DFT results

According to the study of a defect (r²SCAN+rVV10, against HSE06's band edges), interstitial H in 12R-PbI2 (space group R-3m) has a defect formation energy E_f (EF at midgap, most favorable chemical potentials) of 2.10 eV. At the Stillinger-Weber (force field) level, ZnHg2SSe2 (space group No. 36) shows an incompressibility of 64 GPa. At the HSE06 level, Ca4Al2N (space group I41/amd) shows an average DOS within approximately ±0.4 eV of the Fermi level of 0.265 states/eV per atom. At the r²SCAN level, FeCo3 (space group No. 221) shows an EFG tensor eigenvalue Vzz for Fe of 0.00 ×10²¹ V/m², an EFG tensor eigenvalue Vzz for Co of 2.83 ×10²¹ V/m², an asymmetry parameter of the electric field gradient at Co of 0.00, a Co quadrupolar coupling magnitude of 28.7 MHz and a highest NQR transition frequency for Co of 6.16 MHz. At the r²SCAN+rVV10 level, Ge5F12 (space group No. 14) shows a formation enthalpy of -2.35 eV/atom. At the r²SCAN with HSE06's shift level, a-Si–N–H (36 at.% Si, 29 at.% N and 35 at.% H, 2.274 g/cm3) (remark: a learned potential made the glass; this method failed a lab check: refractive index) shows a refractive index at 633 nm of 2.171. At the r²SCAN level, Ti5AuSb3 (space group No. 193) shows a hyperbolic bandwidth of 0.00 eV and an average interband dielectric loss factor ε″ over the 800–2500 nm band of 40. At the r²SCAN level, Y2CuAuO4 (space group No. 187) shows a no of 2.255 and a refractive index for light polarized along the c axis of 2.120.